Simulation summary

At the PBEsol level, tetragonal ordered Al0.5Ga0.5N (#115) ((4+4) SL) shows a mean lattice thermal conductivity at 300 K of 94.42 W/(m K), a lattice thermal conductivity across the c axis at 300 K of 114.9 W/(m K), a lattice thermal conductivity along the c axis at 300 K of 53.40 W/(m K) and a mean lattice thermal conductivity at 300 K with a single isotope of each element of 102.8 W/(m K).
At the PET-MAD-S 1.6 (machine-learned potential) level, trigonal Ca3S2Se (#164) (-2.4% (10-10) biaxial strain) shows a mean lattice thermal conductivity at 300 K of 10.40 W/(m K), a lattice thermal conductivity across the c axis at 300 K of 10.97 W/(m K), a lattice thermal conductivity along the c axis at 300 K of 9.262 W/(m K) and a mean lattice thermal conductivity at 300 K with a single isotope of each element of 10.94 W/(m K).
In experiments on Ge0.25Si0.75 (alloy, amorphous), the thermal conductivity is 0.76 W/(m K) (298 K, sputtered film, out-of-plane). According to r2SCAN, trigonal ordered Ge0.25Si0.75 (#156) (at a pressure of 4 GPa) (remark: doubtful: two programs disagree under PBEsol) has a mean lattice thermal conductivity at 300 K of 84.60 W/(m K), a lattice thermal conductivity along the c axis at 300 K of 63.40 W/(m K) and a mean lattice thermal conductivity at 300 K with a single isotope of each element of 96.62 W/(m K).
At the PET-OMat-S+D3(BJ) (machine-learned potential) level, ScSbO4 (Cmmm) (+1.6% uniaxial strain along [010]) shows a mean lattice thermal conductivity at 300 K of 26.07 W/(m K) and a mean lattice thermal conductivity at 300 K with a single isotope of each element of 26.20 W/(m K).